Within r²SCAN+rVV10, PbCrO4 in Pnma is found to have an E_f of -1.8 eV atom⁻¹. Experimentally, PbCrO4 (P21/c) has a formation enthalpy of -930.9 kJ/mol (298.15 K).

Within DFT (PBEsol), BaSr2CaTe4 in Cmmm is found to have an E_f of -1.7 eV atom⁻¹.

Sn3Si2C in Cm was studied in DFT (PBEsol), where its E_f equals 0.4 eV atom⁻¹.

Within r²SCAN+U, CsLi2UCl6 in C2/c is found to have an E_f of -2.1 eV atom⁻¹.

Cs3GaSn4 in Pmmn was studied in DFT (r2SCAN), where its E_f equals -0.3 eV atom⁻¹.

Within RPA@r²SCAN, Mo2AsP in Pmm2 (1 + 1 superlattice) is found to have an E_f of -0.5 eV atom⁻¹.

MnPaNpO6 in C2/c was studied in r²SCAN+U, where its E_f equals -3.1 eV atom⁻¹.

BaY5Ag6 in Cmmm was studied in DFT (r2SCAN), where its E_f equals -0.3 eV atom⁻¹.